Ag7Se [Fm-3m, #225]; r2SCAN; energy above hull: 97 meV/atom; cohesive energy: 2.78 eV/atom; states at Fermi level: 0.22 per eV per atom; unenhanced Sommerfeld coefficient: 4.24 mJ/(mol K²); density: 9.70 g/cm³
CaK8Po6 [I-42m, #121]; r2SCAN+rVV10; energy above hull: 8 meV/atom; cohesive energy: 2.72 eV/atom; states at Fermi level: 0.35 per eV per atom; unenhanced Sommerfeld coefficient: 12.4 mJ/(mol K²); density: 4.52 g/cm³; formation energy with spin-orbit coupling: -1.029 eV/atom
ZnCo8Y3 [R3m, #160]; r2SCAN; energy above hull: 85 meV/atom; cohesive energy: 4.39 eV/atom; states at Fermi level: 0.89 per eV per atom; unenhanced Sommerfeld coefficient: 25.2 mJ/(mol K²); density: 7.55 g/cm³
La3SbO4Cl4 [Pmm2, #25]; r2SCAN; isochoric heat capacity (50 K): 67 J/(mol K); isochoric heat capacity (100 K): 156 J/(mol K); isochoric heat capacity (200 K): 236 J/(mol K); isochoric heat capacity (298 K): 266 J/(mol K); isochoric heat capacity (600 K): 290 J/(mol K); isochoric heat capacity (1000 K): 296 J/(mol K)